First-principles data

| Crystal | Space group | Functional | Volume of the unit cell [Å³] | Number of atoms in the cell |
|---|---|---|---|---|
| NiIr3Co4 | C222 | DFT (r2SCAN) | 196.7 | 16 |